Calculated properties

formula	symmetry	functional	worst-axis resistivity scaling figure of merit ρ0 × λ [×10⁻¹⁶ Ω m²]
CaLaNi2Pt6B2	Cmmm	r²SCAN	32.1
hafnium tin antimonide (Hf5SnSb2)	I4/mcm	r²SCAN	38.8